DFT results

When the (001) facet of orthorhombic perovskite CaMnO3 (2 O termination above O, from the bulk band edges) is calculated with r2SCAN+U, the CBM depth below vacuum is 5.08 eV.